DFT results

V3C (Pmmn, No. 59) / r²SCAN / absorption of a small sphere in water (400 to 700 nm) 10 μm²/μm³ / absorption of a small sphere in water (700 to 1350 nm) 3.7 μm²/μm³
CaIrCu (Imma, No. 74) / r²SCAN / absorption of a small sphere in water (400 to 700 nm) 18 μm²/μm³ / absorption of a small sphere in water (700 to 1350 nm) 4.5 μm²/μm³
Sc8As3Te4S (R-3m) / r²SCAN / absorption of a small sphere in water (400 to 700 nm) 14 μm²/μm³ / absorption of a small sphere in water (700 to 1350 nm) 11 μm²/μm³
MnPd2As (Fm-3m, No. 225) / r²SCAN / absorption of a small sphere in water (400 to 700 nm) 15 μm²/μm³ / absorption of a small sphere in water (700 to 1350 nm) 7.3 μm²/μm³
La3IrAu (Cmcm, No. 63) / r²SCAN / absorption of a small sphere in water (400 to 700 nm) 24 μm²/μm³ / absorption of a small sphere in water (700 to 1350 nm) 5.3 μm²/μm³
MoNi2Ir (I-4m2) / r²SCAN / absorption of a small sphere in water (400 to 700 nm) 6.1 μm²/μm³ / absorption of a small sphere in water (700 to 1350 nm) 2.9 μm²/μm³
Ca3Ag2Sn (P-3m1, No. 164) / r²SCAN / absorption of a small sphere in water (400 to 700 nm) 27 μm²/μm³ / absorption of a small sphere in water (700 to 1350 nm) 5.7 μm²/μm³
Sc2RhCuGa4 (Amm2) / r²SCAN / absorption of a small sphere in water (400 to 700 nm) 14 μm²/μm³ / absorption of a small sphere in water (700 to 1350 nm) 5.2 μm²/μm³
TiCuAg (P4/nmm, No. 129) / r²SCAN / absorption of a small sphere in water (400 to 700 nm) 17 μm²/μm³ / absorption of a small sphere in water (700 to 1350 nm) 3.8 μm²/μm³
Sr2MgAg3Sn4 (P-4m2, No. 115) / r²SCAN / absorption of a small sphere in water (400 to 700 nm) 19 μm²/μm³ / absorption of a small sphere in water (700 to 1350 nm) 7.5 μm²/μm³
Co2NiSi2 (Pmma, No. 51) / r²SCAN / absorption of a small sphere in water (400 to 700 nm) 20 μm²/μm³ / absorption of a small sphere in water (700 to 1350 nm) 4.4 μm²/μm³
Sr2Pd3CuSb4 (P-4m2, No. 115) / r²SCAN / absorption of a small sphere in water (400 to 700 nm) 26 μm²/μm³ / absorption of a small sphere in water (700 to 1350 nm) 7.1 μm²/μm³
CaPt2In2 (P21/m) / r²SCAN / absorption of a small sphere in water (400 to 700 nm) 22 μm²/μm³ / absorption of a small sphere in water (700 to 1350 nm) 5.2 μm²/μm³
Hf2AuP (R-3m, No. 166) / r²SCAN / absorption of a small sphere in water (400 to 700 nm) 16 μm²/μm³ / absorption of a small sphere in water (700 to 1350 nm) 4.1 μm²/μm³
Pd2AuZn9 (P4/mmm, No. 123) / r²SCAN / absorption of a small sphere in water (400 to 700 nm) 18 μm²/μm³ / absorption of a small sphere in water (700 to 1350 nm) 2.5 μm²/μm³
Ti3CSbN (P-3m1, No. 164) / r²SCAN / absorption of a small sphere in water (400 to 700 nm) 20 μm²/μm³ / absorption of a small sphere in water (700 to 1350 nm) 4.4 μm²/μm³
Y2Mg3In3 (Pmmm) / r²SCAN / absorption of a small sphere in water (400 to 700 nm) 16 μm²/μm³ / absorption of a small sphere in water (700 to 1350 nm) 5.3 μm²/μm³
V2Rh9Pt (P4/mmm, No. 123) / r²SCAN / absorption of a small sphere in water (400 to 700 nm) 6.2 μm²/μm³ / absorption of a small sphere in water (700 to 1350 nm) 1.8 μm²/μm³
Sc4O3N (Pm-3m, No. 221) / r²SCAN / absorption of a small sphere in water (400 to 700 nm) 82 μm²/μm³ / absorption of a small sphere in water (700 to 1350 nm) 1.6 μm²/μm³
Ti4RhN2 (Cmcm) / r²SCAN / absorption of a small sphere in water (400 to 700 nm) 15 μm²/μm³ / absorption of a small sphere in water (700 to 1350 nm) 4.0 μm²/μm³
La2Pd3Sb (P63/mmc) / r²SCAN / absorption of a small sphere in water (400 to 700 nm) 14 μm²/μm³ / absorption of a small sphere in water (700 to 1350 nm) 2.6 μm²/μm³
AgTi3Se6 (R-3, No. 148) / r²SCAN / absorption of a small sphere in water (400 to 700 nm) 13 μm²/μm³ / absorption of a small sphere in water (700 to 1350 nm) 6.7 μm²/μm³
Y2MgPd3Al4 (P-4m2, No. 115) / r²SCAN / absorption of a small sphere in water (400 to 700 nm) 30 μm²/μm³ / absorption of a small sphere in water (700 to 1350 nm) 4.1 μm²/μm³
Ta5Fe4Ru (P4/mmm, No. 123) / r²SCAN / absorption of a small sphere in water (400 to 700 nm) 10 μm²/μm³ / absorption of a small sphere in water (700 to 1350 nm) 4.6 μm²/μm³